Calculated properties

1. O$_{6}$Rb (space group C2/c): DFT-r2SCAN energy offset ΔE to the next same-spin valence band 0.00 eV
2. O$_{9}$Sc$_{2}$Te$_{3}$ (space group P6$_{3}$/m): DFT-r2SCAN highest phonon frequency ω$_{max}$ 889 cm⁻¹, first moment of the normalized phonon density of states 349 cm⁻¹, Θ$_{D}$ from the first moment of the phonon DOS 669 K, largest gap in the vibrational density of states (VDOS) 181 cm⁻¹, vibrational energy at 0 K 64.8 meV atom⁻¹, c$_{v}$ at 298 K 0.436 J/g·K
3. Au$_{2}$RhY (space group P4/mmm): DFT-r2SCAN mean atoms-in-molecules (AIM) charge on Y 1.78 e, mean atoms-in-molecules (AIM) charge on Rh -0.51 e, mean atoms-in-molecules (AIM) charge on Au -0.63 e
4. α-quartz GeO$_{2}$ (space group P3$_{1}$21), 3d5/2 core orbital of germanium: DFT-HSE06 BE relative to the VBM 28.02 eV
5. Im-3m W(110) on P42/nmc ZrO2(001), fit 3: r²SCAN+rVV10 (remark: this method failed a lab check: work of separation) work of interfacial separation 2.22 J/m^2
6. Au$_{2}$In$_{4}$Sr (space group Cmmm): DFT-r2SCAN imaginary part of the dielectric constant due to interband transitions at 3 eV 8.9, imaginary part of the dielectric constant due to interband transitions at 5 eV 2.7
7. C17H10F5FeNO (space group P21): r²SCAN+rVV10 energy above the convex hull 418 meV atom⁻¹, energy of cohesion 5.18 eV/atom, density 1.93 g/cm3
8. AlC$_{4}$Ti$_{8}$ (space group I4/m): DFT-r2SCAN magnetization M 0.00 μB/atom
9. Ag$_{2}$F$_{7}$Zr (space group C2/c): DFT-HSE06 largest magnitude of the magnetisation integrated over one Ag-centred atomic sphere 0.32 μ_B, largest magnitude of the magnetisation integrated over one F-centred atomic sphere 0.18 μ_B
10. N$_{5}$TiZr$_{5}$ (space group C2/m): MS-B86bl near-Fermi-level density of states (DOS, window half-width ≈ 0.4 eV) 0.411 states/eV per atom
11. PdSTe (space group C2/m): DFT-r2SCAN second-order elastic constant C$_{11}$ 52.9 GPa, second-order elastic constant C$_{12}$ 42.8 GPa, second-order elastic constant C$_{13}$ 30.0 GPa, second-order elastic constant C$_{22}$ 119 GPa, second-order elastic constant C$_{23}$ 28.1 GPa, second-order elastic constant C$_{33}$ 123 GPa
12. Ba3Ti on amorphous HfO2: DFT-r2SCAN (remark: a learned potential made the glass; this method failed a lab check: effective work function on HfO₂) WF_eff 3.26 eV